Computed values

With LDA, we obtain for CaCdBr₄ [No. 10] a cell volume V of 170.9 Å³ and a number of formula units Z of 1.

Calculations on ordered KNaS₀.₅Se₀.₅ [No. 99] with AM05 yield a volume of the conventional unit cell of 166.4 Å³, a number of atoms in the cell of 6 and a volume per atom of 27.73 Å³.